formula	symmetry	system	theory	remark	result
tetragonal Sr4CaCr2O6S2	P-4m2	-	r²SCAN	-	max. atomic-sphere spin moment m_s 2.24 μB; min E(other magnetic orders) − min E(altermagnetic orders) -3.1 meV per magnetic atom
trigonal Sn2P2Te5	P-3m1	-	LDA	without LO-TO splitting	highest optical phonon frequency at Γ 250 1/cm
Gd3ScO6	Cmc21	at 600 K	r²SCAN	-	κ_L along a 2.0 W/m-K; κ_L along b 1.9 W/m-K; lattice thermal conductivity along [001] 2.7 W/m-K
monoclinic Y2O2IBr	C2/m	-	rVV10	-	volume per atom 23 Å³ per atom
trigonal Tl2PuCl6	P-3m1	-	PBEsol	without LO-TO splitting	highest optical phonon frequency at Γ 297 1/cm
orthorhombic Ba2Y2CuPtO8	Pnma	-	r2SCAN+U	-	electron occupation of the 5d subshell per platinum atom 7.7; Pt 5d-band center vs. VBM (occupied states) -3.68 eV; electron occupation of the 2p subshell per oxygen atom 5.1; O 2p-band center vs. VBM (occupied states) -2.72 eV
monoclinic copper(II) metaphosphate	C2/c	-	r²SCAN	-	B/G 1.77; longitudinal speed of sound 5.41 km/s; sound velocity v_T (shear mode) 3.07 km/s; average sound speed v_avg 3.41 km/s; Debye temperature 445 K; κ_L,min 1.2 W/m-K
glassy Si0.57Al0.43O1.03N0.51	-	-	a learned potential	-	mass density ρ_m 2.767 g/cm^3; atomic density 82.544 atoms/nm³; average cation coordination 4.122